Simulation summary

MgCdO2 (space group Cm), at 300 K by DFT (r2SCAN) → 50% thermal conductivity accumulation frequency 55 cm^-1, 90% thermal conductivity accumulation frequency 214 cm^-1